{"compound": "PtAu", "space_group": "P-6m2", "method": "r2SCAN", "volume of the unit cell (2 atoms) [Å³]": 32.86, "volume per atom [Å³]": 16.43}
{"compound": "cobalt sulfoantimonide", "space_group": "P213", "method": "r2SCAN+rVV10", "volume of the unit cell [Å³]": 196.1, "number of formula units Z": 4, "volume per atom [Å³]": 16.34}
{"compound": "Mo3IrRhAl3", "space_group": "P3m1", "method": "r2SCAN+rVV10", "volume of the unit cell (8 atoms) [Å³]": 124.3}
{"compound": "TlAgTe2", "space_group": "I-4m2", "method": "PBE", "volume of the unit cell (Z = 2) [Å³]": 268.9, "volume per atom [Å³]": 33.61}
{"compound": "Hg6SeS2Te3", "space_group": "P31m", "method": "PBE", "volume of the unit cell (Z = 1) [Å³]": 390.2}
{"compound": "Ba2BiFeS5", "space_group": "Pnma", "method": "r2SCANh", "volume of the unit cell (Z = 4) [Å³]": 979.6}
{"compound": "ScGeS", "space_group": "P4/nmm", "method": "r2SCAN", "volume of the unit cell (6 atoms) [Å³]": 109.1}
{"compound": "TaWC2", "space_group": "R-3m", "method": "PET-MAD-S 1.6 (machine-learned potential)", "volume of the unit cell (hexagonal axes, 12 atoms) [Å³]": 128.4}